We ran r2SCAN+rVV10 with HSE06 band edges on cubic SrO(100) with a tetragonal TiAlN$_2$(001) [rock salt (100)] overlayer (remark: this method failed a lab check: a barrier's change between two metals on one substrate) and found that its n-type SBH is 0.29 eV and its p-type SBH is 4.49 eV. We ran r2SCAN+rVV10 with HSE06 band edges on orthorhombic Ca$_2$Si(001) with a hexagonal TaB$_2$(10$\bar{1}$1) overlayer (remark: this method failed a lab check: a barrier's change between two metals on one substrate) and found that its n-type SBH is 0.43 eV and its p-type SBH is 0.24 eV. When rhombohedral GeTe(11$\bar{2}$0) with a monoclinic TaSb$_2$(10$\bar{1}$) overlayer is calculated with r2SCAN+rVV10 with HSE06 band edges (remark: this method failed a lab check: a barrier's change between two metals on one substrate), the n-type SBH is 0.77 eV. When a-Al$_{0.8}$La$_{0.2}$O$_{1.5}$ on GaN is calculated with r2SCAN with hybrid band edges (remark: a learned potential made the glass; this method failed a lab check: barrier for electrons), the band offset CBM(insulator) − CBM(semiconductor) is 2.34 eV. We ran r2SCAN with HSE06 band edges on Pd2Si on CdTe(110) (remark: this method failed a lab check: a barrier's change between two contacts on one III–V crystal; this method failed a lab check: a barrier's change between two nitrides or other such compounds on Si or Ge) and found that its n-type SBH is 0.29 eV and its p-type SBH is 0.96 eV. When orthorhombic Cs$_2$Se$_3$(110) with an orthorhombic ZrPtGe(001) overlayer is calculated with r2SCAN+rVV10 with HSE06 band edges (remark: this method failed a lab check: a barrier's change between two metals on one substrate), the n-type SBH is 0.144 eV and the p-type SBH is 1.49 eV. When phosphorus impurity on the Si site at the 4H-SiC(0001)/Ti$_3$SiC$_2$(0001) interface (areal density 3.05 × 10¹⁴ cm⁻²) is calculated with hybrid DFT (HSE06) (remark: the cell has a built-in field; an idealized interface; the same calculation in r2SCAN failed its lab check on Si and Ge), the n-type SBH is 0.51 eV and the Schottky barrier height for holes is 2.62 eV. We ran r2SCAN with HSE06 band edges on Y$_5$Si$_3$ on 3C-SiC(110) (remark: this method failed its lab check) and found that its n-type SBH is 0.40 eV and its p-type SBH is 1.82 eV. When α-BiTaO$_4$(100) with an orthorhombic Nb$_2$C(100) overlayer is calculated with r2SCAN+rVV10 with HSE06 band edges (remark: this method failed a lab check: a barrier's change between two metals on one substrate), the n-type SBH is 1.34 eV and the p-type SBH is 2.87 eV. When monoclinic GaTe(20$\bar{1}$) with a tetragonal W$_2$B(211) overlayer is calculated with r2SCAN+rVV10 with HSE06 band edges (remark: this method failed a lab check: a barrier's change between two metals on one substrate), the n-type SBH is 1.36 eV and the p-type SBH is 0.29 eV. When YSn3 on BAs(001) is calculated with r2SCAN with HSE06 band edges (remark: this method failed its lab check), the n-type SBH is 0.88 eV and the p-type SBH is 0.88 eV. When Sr(001)/diamond-structured C(111) is calculated with r2SCAN+rVV10 with HSE06 band edges, the n-type SBH is 3.58 eV. We ran hybrid DFT (HSE06) on substitutional N on the Ge/Si site at the NiSi$_{0.5}$Ge$_{0.5}$(10$\bar{1}$)/Si$_{0.5}$Ge$_{0.5}$(111) interface (areal density 1.88 × 10¹⁴ cm⁻²) (remark: another sort of site lies lower; a nearly equal site gives another shift; an idealized interface; the same calculation in r2SCAN failed its lab check) and found that its n-type SBH is 0.41 eV and its Schottky barrier height for holes is 0.51 eV. We ran r2SCAN+rVV10 with HSE06 band edges on monoclinic Bi$_2$Se$_3$O$_{10}$(110) with a fcc Ag(111) overlayer (remark: this method failed a lab check: a barrier's change between two metals on one substrate) and found that its n-type SBH is 1.20 eV and its p-type SBH is 3.49 eV. When hexagonal CdS(11$\bar{2}$0) with a trigonal Sb$_2$Te(0001) overlayer is calculated with r2SCAN+rVV10 with HSE06 band edges (remark: this method failed a lab check: a barrier's change between two metals on one substrate), the n-type SBH is 0.509 eV and the p-type SBH is 1.68 eV. When orthorhombic AlGaN$_2$(110) [wurtzite (10-10)] with an orthorhombic Ag$_3$Sn(100) overlayer, fit 2 is calculated with r2SCAN+rVV10 with HSE06 band edges (remark: this method failed a lab check: a barrier's change between two metals on one substrate), the n-type SBH is 1.97 eV and the p-type SBH is 2.42 eV. When I4/mcm Ir3Si(001) on P-3m1 La2O3(01-11) is calculated with r2SCAN+rVV10 with HSE06 band edges (remark: this method failed a lab check: a barrier's change between two metals on one substrate), the n-type SBH is 2.91 eV and the p-type SBH is 2.36 eV. We ran r2SCAN with HSE06 band edges on Er$_3$Si$_5$ on InAs(110) (remark: this method failed a lab check: a barrier's change between two contacts on one III–V crystal; this method failed a lab check: a barrier's change between two nitrides or other such compounds on Si or Ge; 4f levels left out) and found that its n-type SBH is -0.564 eV and its p-type SBH is 0.813 eV. We ran r2SCAN+rVV10 with HSE06 band edges on Ag(111)/Ta$_2$O$_5$(110) and found that its n-type SBH is 1.98 eV. We ran r2SCAN+rVV10 with HSE06 band edges on orthorhombic Y$_3$TaO$_7$(010) with a fcc Cu(100) overlayer (remark: this method failed a lab check: a barrier's change between two metals on one substrate) and found that its n-type SBH is 2.15 eV and its p-type SBH is 2.91 eV. When Im-3m Ta(110) on F-43m CdS(110) is calculated with r2SCAN+rVV10 with HSE06 band edges (remark: this method failed a lab check: a barrier's change between two metals on one substrate), the n-type SBH is -0.19 eV and the p-type SBH is 2.30 eV. We ran r2SCAN+rVV10 with HSE06 band edges on Cmcm HfGe2(010) on Fm-3m CdF2(111), fit 3 (remark: this method failed a lab check: a barrier's change between two metals on one substrate) and found that its n-type SBH is 0.135 eV and its p-type SBH is 5.09 eV. When Pt$_3$Sn(111)/SrO(001) is calculated with r2SCAN+rVV10 with HSE06 band edges, the n-type SBH is 2.14 eV. When RhSi on Si(001), with segregated F is calculated with r2SCAN with HSE06 band edges (remark: this method failed its lab check), the n-type SBH is 0.68 eV and the p-type SBH is 0.44 eV.